Computed values

Q: What does r²SCAN give for Ti6RhPd5 (space group Immm)?
A: The elastic constant (C11) is 213 GPa, the elastic constant (C12) is 137 GPa, the elastic constant (C13) is 152 GPa, the elastic constant (C22) is 258 GPa, the elastic constant (C23) is 142 GPa and the elastic constant (C33) is 209 GPa.